## melt-quenched amorphous boron-nitrogen-hydrogen (47 at.% B, 41 at.% N and 12 at.% H, 2.816 g/cm3)
r2SCAN+rVV10 results
remark: a learned potential made the glass; the glass is under strong stress
harmonic heat capacity (500 K): 1.41 J/(g K)
harmonic heat capacity (600 K): 1.58 J/(g K)

## In$_3$Ga$_2$AlAs$_6$ (C222)
r2SCAN results
mean electron mass: 0.04 m_e

## Fe$_3$B$_4$ (Immm)
PBEsol+DMFT at 600 K with a fixed double counting results
magnetic ions' share of the states at the poorer edge of the gap by DMFT, taken as 0 if there is no gap or a wide band sets it: 0.00 %
mean lasting moment of the Fe atoms by DMFT: 0.81 μB

## HfVB4 (P6/mmm)
phonons alone in r2SCAN, at 300 K results
mean free path of electrons at 300 K in r2SCAN: 11.5 nm